Computed values

Within HSE06 with spin–orbit coupling, holes in PbZrO3 (R-3c) is found to have a (S²σ/τ)_max at T = 300 K of 12 ×10¹⁰ W/(m K² s), a (S²σ/τ)_max at T = 600 K of 31 ×10¹⁰ W/(m K² s) and a (S²σ/τ)_max at T = 900 K of 50 ×10¹⁰ W/(m K² s).

N-type conduction in BaBeF4 (barium beryllium fluoride) (Pnma) was studied in HSE06 with spin–orbit coupling, where its (S²σ/τ)_max at T = 300 K equals 3.0 ×10¹⁰ W/(m K² s), its (S²σ/τ)_max at T = 600 K equals 8.3 ×10¹⁰ W/(m K² s) and its (S²σ/τ)_max at T = 900 K equals 15 ×10¹⁰ W/(m K² s).

Electrons in K2CuNbSe4 (Fddd) was studied in r²SCAN with spin–orbit coupling, where its (S²σ/τ)_max at T = 300 K equals 8.5 ×10¹⁰ W/(m K² s), its (S²σ/τ)_max at T = 600 K equals 15 ×10¹⁰ W/(m K² s) and its (S²σ/τ)_max at T = 900 K equals 18 ×10¹⁰ W/(m K² s).

Electrons in InGa3N4 (P-43m) was studied in r²SCAN with spin–orbit coupling, where its (S²σ/τ)_max at T = 300 K equals 1.4 ×10¹⁰ W/(m K² s), its (S²σ/τ)_max at T = 600 K equals 4.0 ×10¹⁰ W/(m K² s) and its (S²σ/τ)_max at T = 900 K equals 7.2 ×10¹⁰ W/(m K² s).

Within HSE06 with spin–orbit coupling, mobile holes (h⁺) in SrBiO3 (strontium bismuth oxide) (C2/m) is found to have a (S²σ/τ)_max at T = 300 K of 23 ×10¹⁰ W/(m K² s), a (S²σ/τ)_max at T = 600 K of 47 ×10¹⁰ W/(m K² s) and a (S²σ/τ)_max at T = 900 K of 66 ×10¹⁰ W/(m K² s).

Electrons in Rb3HSe2O8 (C2/c) was studied in r²SCAN with spin–orbit coupling, where its (S²σ/τ)_max at T = 300 K equals 3.1 ×10¹⁰ W/(m K² s), its (S²σ/τ)_max at T = 600 K equals 8.3 ×10¹⁰ W/(m K² s) and its (S²σ/τ)_max at T = 900 K equals 14 ×10¹⁰ W/(m K² s).

Within r²SCAN with spin–orbit coupling, mobile holes (h⁺) in Tl2TiO3 (thallium titanium oxide) (Pnma) is found to have a (S²σ/τ)_max at T = 300 K of 19 ×10¹⁰ W/(m K² s), a (S²σ/τ)_max at T = 600 K of 28 ×10¹⁰ W/(m K² s) and a (S²σ/τ)_max at T = 900 K of 29 ×10¹⁰ W/(m K² s).

Within HSE06 with spin–orbit coupling, mobile holes (h⁺) in Ag1 O1 P2 Y2 (C2/m) is found to have a (S²σ/τ)_max at T = 300 K of 10 ×10¹⁰ W/(m K² s), a (S²σ/τ)_max at T = 600 K of 25 ×10¹⁰ W/(m K² s) and a (S²σ/τ)_max at T = 900 K of 40 ×10¹⁰ W/(m K² s).